First-principles data

* chi-Co$_{3}$W, biaxial ε$_{∥}$ = +1.5%, (10$\bar{1}$0) plane: PBEsol+DMFT electronic heat capacity coefficient 20.084 mJ/(mol K²)
* ordered CrTeBr$_{0.5}$Cl$_{0.5}$ (Pmm2): r2SCAN+rVV10 convex hull distance ΔE$_{hull}$ 36 meV per atom, cohesive energy 3.36 eV/atom, DOS at the Fermi level 0.19 per eV per atom, unrenormalised electronic heat capacity coefficient 1.35 mJ/(mol K²), crystallographic density D$_{x}$ 5.16 g/cm^3, DFT+SOC formation energy -0.810 eV/atom
* TiFe6Ge6 (P6/mmm): r2SCAN meta-GGA vibrational entropy S$_{vib}$ at T = 50 K 21 J/(mol K), vibrational entropy S$_{vib}$ at T = 100 K 100 J/(mol K), vibrational entropy S$_{vib}$ at T = 200 K 259 J/(mol K), vibrational entropy S$_{vib}$ at T = 298 K 373 J/(mol K), vibrational entropy S$_{vib}$ at T = 600 K 590 J/(mol K), vibrational entropy S$_{vib}$ at T = 1000 K 754 J/(mol K)
* MgLa$_{2}$Ge$_{3}$ (Pnma): r2SCAN meta-GGA convex hull distance ΔE$_{hull}$ 0.0 meV per atom, cohesive energy 4.35 eV/atom, DOS at the Fermi level 0.11 per eV per atom, unrenormalised electronic heat capacity coefficient 1.56 mJ/(mol K²), crystallographic density D$_{x}$ 5.70 g/cm^3
* TiV14W (Cmmm): r2SCAN meta-GGA convex hull distance ΔE$_{hull}$ 27 meV per atom, cohesive energy 4.87 eV/atom, DOS at the Fermi level 1.38 per eV per atom, unrenormalised electronic heat capacity coefficient 52.0 mJ/(mol K²), crystallographic density D$_{x}$ 7.15 g/cm^3, DFT+SOC formation energy 0.007 eV/atom
* CaAuBi2 (P4/nmm): r2SCAN+rVV10 convex hull distance ΔE$_{hull}$ 92 meV per atom, cohesive energy 3.28 eV/atom, DOS at the Fermi level 0.44 per eV per atom, unrenormalised electronic heat capacity coefficient 4.16 mJ/(mol K²), crystallographic density D$_{x}$ 10.33 g/cm^3, DFT+SOC formation energy -0.504 eV/atom
* LaPdZnGa2 (I-4m2): r2SCAN meta-GGA convex hull distance ΔE$_{hull}$ 34 meV per atom, cohesive energy 3.74 eV/atom, DOS at the Fermi level 0.57 per eV per atom, unrenormalised electronic heat capacity coefficient 6.70 mJ/(mol K²), crystallographic density D$_{x}$ 7.62 g/cm^3
* Al$_{15}$AgNi$_{2}$Co$_{3}$ (Cm): PBEsol+DMFT electronic heat capacity coefficient 35.34 mJ/(mol K²)
* TiCo (Pm-3m): PBEsol+DMFT electronic heat capacity coefficient 9.694 mJ/(mol K²)
* NiLaSb$_{2}$ (P4/nmm), biaxial ε$_{∥}$ = +0.5%, (110) plane: PBEsol+DMFT electronic heat capacity coefficient 7.032 mJ/(mol K²)
* IrV$_{8}$Ta$_{3}$ (R3m): r2SCAN meta-GGA convex hull distance ΔE$_{hull}$ 86 meV per atom, cohesive energy 5.89 eV/atom, DOS at the Fermi level 0.70 per eV per atom, unrenormalised electronic heat capacity coefficient 19.8 mJ/(mol K²), crystallographic density D$_{x}$ 10.9 g/cm^3, DFT+SOC formation energy -0.200 eV/atom
* Mo$_{2}$V$_{2}$C$_{3}$ (C2/m): r2SCAN meta-GGA convex hull distance ΔE$_{hull}$ 63 meV per atom, cohesive energy 6.56 eV/atom, DOS at the Fermi level 0.50 per eV per atom, unrenormalised electronic heat capacity coefficient 8.19 mJ/(mol K²), crystallographic density D$_{x}$ 7.40 g/cm^3